NaCrTiO4 (P2/c, #13) by r²SCAN → total magnetic moment per atom 0.00 μ_B/atom
V(OH)Cl·2H2O (Cm, #8) by r2SCAN+rVV10 → total magnetic moment per atom 0.00 μ_B/atom